## hexagonal Y4Al3 (space group P6/mmm)
r2SCAN meta-GGA results
volume: 24 Å³/atom

## tetragonal Ti3Au4Al (space group I4/mmm)
PET-OMat-S (machine-learned potential) results
volume: 17 Å³/atom